First-principles data

r²SCAN+U+rVV10 gives Cs3W2Cl9 (space group P6_3/mmc) an elastic constant (C11) of 31.6 GPa, an elastic constant (C12) of 11.2 GPa, an elastic constant (C13) of 8.1 GPa, an elastic constant (C33) of 28.4 GPa and an elastic constant (C44) of 7.7 GPa.
PBEsol predicts that substitutional Ir on the Ga site (Ir_Ga) in L12 Fe3Ga (1 out of 8) has a density of states within about 0.4 eV of the Fermi level of 0.878 states/eV per atom, a spin polarisation near the Fermi level of -4.46 % and a largest spin moment on one atom of 2.265 μB.
r²SCAN predicts that Ca2Al2SiO7 (space group P-421m) has a bulk over shear modulus of 1.93, a longitudinal sound speed of 7.88 km/s, a transverse sound speed of 4.36 km/s, a mean sound speed of 4.86 km/s, a Debye temperature of 626 K and a minimum lattice thermal conductivity of 1.7 W/(m K).
r²SCAN predicts that α-PbBiVO5 has a shear modulus of 18 GPa and a Young's modulus of 42 GPa.
r²SCAN gives Li3SmAs2 (space group P-3m1) an electron mass (in the ab plane) of 0.28 m_e and an electron mass (along c) of 0.44 m_e.
PBEsol gives TiMg2 (space group P6/mmm) a lowest optical phonon at the zone centre (negative if imaginary) of -34.84 cm⁻¹.
r²SCAN predicts that TiPd3Pt4 (space group I4/mmm) has a states at the Fermi level per eV per atom of its element (Ti 3d) of 0.28, a states at the Fermi level per eV per atom of its element (Pd 4d) of 1.08 and a states at the Fermi level per eV per atom of its element (Pt 5d) of 0.94.
r²SCAN+rVV10 with HSE06 band edges predicts that substitutional Sn on the In site (Sn_In) in YSc2In3Se6 (space group C2/m) (Wyckoff position 2d (0, 0.5, 0.5)) (remark: further charges may be stable) has a zero phonon line (electron capture at charge -1) of 0.42 eV, a relaxation energy (electron capture at charge -1) of 0.34 eV, a mean phonon energy (electron capture at charge -1) of 8 meV, a lower bound on the Huang Rhys factor (electron capture at charge -1) of 39.9 and a classical barrier to nonradiative capture (electron capture at charge -1) of 0.00 eV.
r²SCAN gives K3LuB24 (space group Amm2) an interband ε2 (3 eV) of 5.3 and an interband ε2 (5 eV) of 6.4.
HSE06 gives Ba2PdGa (space group R3m) a lowest optical phonon at the zone centre (negative if imaginary) of 43.50 cm⁻¹.
RPA@r²SCAN gives TiOsTl2 (space group F-43m) a formation energy of 0.65 eV per atom.
r²SCAN gives CaHfAu4 (space group P4/mmm) a states at Fermi level with spin-orbit coupling of 0.35 per eV per atom.
r²SCAN gives Sc4Ru2PdCu (space group R-3m) (remark: metallic, and in good metals electrons carry most of the heat) a bulk over shear modulus of 2.60, a longitudinal sound speed of 5.40 km/s, a transverse sound speed of 2.72 km/s, a mean sound speed of 3.05 km/s, a Debye temperature of 355 K and a minimum lattice thermal conductivity of 0.92 W/(m K).
r²SCAN+U gives GdMn3V4O12 (space group R-3) a volume of 10.3 Å³ per atom.
r²SCAN predicts that TiNi5Pt6 (space group Cmmm) has a sizes of spin moments (with spin-orbit coupling, Ti) of 0.18 μB, a sizes of spin moments (with spin-orbit coupling, Pt) of 0.22 μB and a net spin moment (with spin-orbit coupling) of 4.88 μB per formula unit.
r²SCAN gives calcite-type CdCO3 a band gap's slope at 300 K of -1.21 meV/K, a band gap's zero point shift of -536 meV, a band gap's shift at 300 K of -763 meV, a band gap's change from 0 to 300 K of -227 meV and a mean electronic permittivity of 3.10.
r²SCAN gives LiLaOTe (space group P4/nmm) a hole mass (in the ab plane) of 0.45 m_e and a hole mass (along c) of 1.7 m_e.
r²SCAN with spin–orbit coupling predicts that Lu2MgCrO6 (space group P-1) has a magnetic anisotropy constant of 0.078 MJ/m³ and a magnetic anisotropy energy of 0.053 meV per magnetic atom.
r²SCAN+rVV10 predicts that Ra3SrTe4 (space group Cmmm) has an energy above hull of 22 meV/atom, a cohesive energy of 4.11 eV/atom, a density of 5.96 g/cm³ and a formation energy with spin-orbit coupling of -1.979 eV/atom.
r²SCAN+rVV10 predicts that CaNi2GeSi (space group P4/nmm) has a formation energy of -0.58 eV per atom.
r²SCAN+U gives SrNpIrO6 (space group P-31c) a mean Bader charge (Sr) of 1.70 e, a mean Bader charge (Np) of 2.75 e, a mean Bader charge (Ir) of 1.81 e and a mean Bader charge (O) of -1.04 e.
r²SCAN+rVV10 with HSE06 band edges gives Sb2Te(0001) [P-3m1] on top of RuP2(010) [Pnnm] (remark: this method failed a lab check: a barrier's change between two metals on one substrate) an electron barrier of -0.03 eV and a hole barrier of 1.08 eV.
r²SCAN+rVV10 gives BiAsN (space group Cm) a formation energy of 0.06 eV per atom.
r²SCAN predicts that BaAg3P (space group Cmcm) has a density of 6.73 g/cm³, an energy above competing phases of 243 meV/atom, a cohesive energy of 3.10 eV/atom and a states at Fermi level of 0.20 per eV per atom.
r²SCAN gives Ni2AuSn4 (space group R-3m) a wavelength (dip in reflectance) of 590 nm and a reflectance (dip in reflectance) of 58 %.
r²SCAN predicts that NaLiNb2O4 (space group P-3m1) (at 600 K) has a frequency below which heat is carried in 100 nm grains (50%) of 176 cm-1 and a frequency below which heat is carried in 100 nm grains (90%) of 311 cm-1.
r²SCAN with HSE06 band edges predicts that a Mg vacancy defect (Vac_Mg) in wolframite-type MgWO4 (in the growth environment that most promotes this defect) (remark: further charges may be stable) has a formation energy with Fermi level in mid gap of 2.05 eV.
PET-OMat-S (machine-learned potential) gives Pb2CdSnSe4 (space group R3m) a lowest optical phonon at the zone centre (negative if imaginary) of 29.16 cm⁻¹.
PBEsol predicts that InSnO2 (space group C2/m) has a volume of 15.8 Å³ per atom.
r²SCAN with HSE06 band edges gives Ga on Zn's site in Zn2GaO2N (space group Cmc21) (remark: further charges may be stable) a transition level above valence band (+1/0) of 2.61 eV and a transition level below conduction band (+1/0) of 0.03 eV.
r²SCAN and r²SCAN+rVV10 predicts that TeSe2O6 (space group R3) has a refractive indices for light polarised (across c) of 2.332 and a refractive indices for light polarised (along c) of 1.971.
r²SCAN predicts that Sc2Ni2Zn3 (space group C2/m) has a resistivity times mean free path along worst axis of 19.6 ×10⁻¹⁶ Ω m².